{"compound": "W₅Al₂C₃", "space_group": "R3̄m", "system": "-1.5% biaxial strain parallel to (112̄0)", "method": "PET-MAD-S 1.6 (machine-learned potential)", "energy relative to the unstrained structure [meV atom⁻¹]": 8.011, "mean in-plane stress (negative in compression) [GPa]": -6.898}
{"compound": "Ag₃Cd₂AsO₆", "space_group": "C2/m", "system": "sheared by +3.6% between the [010] and [100] axes", "method": "CHGNet 0.3.0 (machine-learned potential)", "energy relative to the unstrained structure [meV atom⁻¹]": 1.472, "τ [GPa]": 0.884}
{"compound": "Na₂TlNbO₄", "space_group": "I4̄2m", "system": "-1% biaxial strain parallel to (001)", "method": "GAM", "energy relative to the unstrained structure [meV atom⁻¹]": 0.403, "mean in-plane stress (negative in compression) [GPa]": -0.378}
{"compound": "GeSi7", "space_group": "P-4m2", "system": "-3% uniaxial strain along [001]", "method": "GFN1-xTB (tight binding)", "energy relative to the unstrained structure [meV atom⁻¹]": 5.244, "applied uniaxial stress (σ > 0 for tension) [GPa]": -2.437}
{"compound": "Ag₂Te₂S", "space_group": "C2/m", "system": "uniaxially strained by -3% along [010]", "method": "PET-OMat-S (machine-learned potential)", "energy relative to the unstrained structure [meV atom⁻¹]": 2.354, "applied uniaxial stress (σ > 0 for tension) [GPa]": -0.901}
{"compound": "CdGa₄Sb₄Se", "space_group": "R3m", "system": "-1.6% biaxial strain parallel to (0001)", "method": "DFT (PBEsol)", "energy relative to the unstrained structure [meV atom⁻¹]": 5.586, "mean in-plane stress (negative in compression) [GPa]": -1.895}
{"compound": "SrCaY₄O₈", "space_group": "Amm2", "system": "+2.4% biaxial strain parallel to (001)", "method": "r2SCAN meta-GGA", "energy relative to the unstrained structure [meV atom⁻¹]": 11.38, "mean in-plane stress (negative in compression) [GPa]": 5.275}
{"compound": "RuCoNiAl₃", "space_group": "P4mm", "system": "-1% biaxial strain parallel to (001)", "method": "r2SCAN meta-GGA", "energy relative to the unstrained structure [meV atom⁻¹]": 2.683, "mean in-plane stress (negative in compression) [GPa]": -3.620}